DFT results

Calculations on NaPbI3 in Pm-3m with PET-OMat-S (machine-learned potential) yield a unit-cell volume (5 atoms) of 254.3 Å³ and a volume per atom of 50.86 Å³.

Calculations on NaCl-type GaN with r2SCAN meta-GGA yield a unit-cell volume of 74.99 Å³ and a number of formula units Z of 4.

With r2SCAN+rVV10, we obtain for YSn2TaN4 in C2/m a unit-cell volume of 269.8 Å³ and a number of formula units Z of 2.

Calculations on NbTaMo7 in Fmm2 with BEEF-vdW yield a unit-cell volume (Z = 4) of 588.4 Å³.